Compound & Symmetry & Case & Theory & Remark & Result & experiment \\
\hline
monoclinic Na$_2$LaScSeS$_3$ & #6 & - & DFT-r2SCAN & - & distance from selenium to the closest atom in its first coordination shell 2.780 Å; maximum first-shell bond length around selenium 3.017 Å & - \\
rhombohedral Ac$_2$SeH$_4$ & #166 & at the lattice parameters of Ac$_2$SH$_4$ & DSH & - & computed bandgap 3.94 eV & - \\
hexagonal Cu$_2$HfAl & #194 & - & DFT-r2SCAN & - & reflectivity at 450 nm 49 %; reflectivity at 550 nm 51 %; reflectivity at 633 nm 51 %; reflectivity at 650 nm 51 % & - \\
rhombohedral KBe$_2$ScCl$_8$ & #148 & - & r²SCAN+rVV10 & - & E above hull 38 meV/atom; atomisation energy per atom 4.01 eV/atom; calculated density 2.36 g/cm3 & - \\
orthorhombic In$_2$Ga$_2$AsSb$_3$ & #25 & -1% equibiaxial strain in (100) & SG4 & without LO-TO splitting & ω$_{max}$(Γ) 221 cm⁻¹ & - \\
zinc-blende GaAs & F-43m & Cu on Ga's site next to Sn on Ga's site & DFT-HSE06 & - & binding energy of the complex (positive = bound) for p-type limit, E$_F$ = E$_v$ 0.19 eV; binding energy of the complex (positive = bound) for E$_F$ = E$_v$ + E$_g$/2 0.60 eV; binding energy of the complex (positive = bound) for n-type limit, E$_F$ = E$_c$ 0.60 eV; binding energy of the complex (positive = bound) for neutral pair from neutral constituents 1.54 eV & - \\
tetragonal MnAlSi(101) surface & #107 & top layer a half layer of Si, then Al, from the bulk band edges & DFT-HSE06 & - & surface ionization energy 4.76 eV & - \\
CeRh3B2 & P6/mmm & - & DFT-r2SCAN & - & magnetic moment on the cerium atom 0.89 μB; magnetic moment on the rhodium atom -0.03 μB & ordered moment 0.56 μB (for Ce, polarized neutron diffraction) \\
TlMn4O8 & Cm & - & DFT-HSE06 & - & computed bandgap 1.84 eV & - \\
CuPuF6 & P-1 & - & DFT-r2SCAN & - & shortest Cu–F bond length 1.92 Å; shortest Pu–F bond length 2.11 Å & - \\
triclinic N2 S1 Se1 Te1 Y4 & P-1 & P-1 site ordering, fraction of unlike pairs = 80% & SevenNet-l3i5+D3(BJ) (machine-learned potential) & - & Voigt–Reuss–Hill shear modulus 26.51 GPa; Young's modulus E in the Hill approximation 69.12 GPa; highest Γ-point phonon frequency of the simulation cell 653.4 cm⁻¹; total-energy difference E − E(ordered Cm) -1.544 meV/atom; ν$_H$ 0.304; polycrystalline P-wave velocity 4.233 km/s & - \\
ZrW3N6 & P63/mcm & neutral N vacancy, N-rich & DFT-r2SCAN & - & E$_{form}$ 1.20 eV & - \\